Formula; Space group; Functional; Cell volume [Å³]; Number of formula units Z; Volume per atom [Å³]
HfZr3Se8; Amm2; PBEsol; 556.4; 2; 23.18